GGA-PBEsol predicts that La₂Cu₂I (lanthanum copper iodide) (P6̄m2) has a volume of the conventional unit cell (Z = 1) of 130.5 Å³ and a volume per atom of 26.10 Å³.

r²SCAN+rVV10 predicts that AgCu₃S₅ (silver copper sulfide) (R3m) has a unit cell volume (hexagonal axes) of 508.1 Å³, a number of formula units Z of 3 and a volume per atom of 18.82 Å³.

GGA-PBEsol gives Hg₄Cd₂SeTe₅ (Cm) a volume of the conventional unit cell (Z = 2) of 803.0 Å³.

r²SCAN gives RbSr₂AsI₂ (P6₃/mmc) a conventional cell volume (Z = 2) of 477.8 Å³ and a volume per atom of 39.82 Å³.

GGA-PBE gives rock-salt PbTe a volume of the unit cell of 283.2 Å³, a number of atoms in the cell of 8 and a volume per atom of 35.40 Å³.

r²SCAN+rVV10 gives GaN (gallium nitride) (P6₃/mmc) a cell volume V of 61.38 Å³ and a number of atoms in the cell of 4.

r²SCAN gives Si₄N₅ (C2/m) a volume of the conventional unit cell of 402.1 Å³ and a number of formula units Z of 4.

r²SCAN gives Ti (Fmmm) a unit cell volume (4 atoms) of 70.52 Å³.

r²SCAN gives Ba₃La₄Se₉ (barium lanthanum selenide) (R3) a volume of the conventional unit cell (hexagonal axes) of 1737 Å³ and a number of formula units Z of 3.

GGA-PBEsol predicts that Eu3Bi2 (R-3c) has a volume of the unit cell (hexagonal axes, Z = 6) of 1231 Å³.

PET-OMat-S (machine-learned potential) gives the Co-Pd compound Co₆Pd (I4/mmm) a cell volume V (Z = 2) of 161.7 Å³ and a volume per atom of 11.55 Å³.

r²SCAN gives LaY₂AlC (lanthanum yttrium aluminum carbide) (P4/mmm) a conventional cell volume (5 atoms) of 125.8 Å³.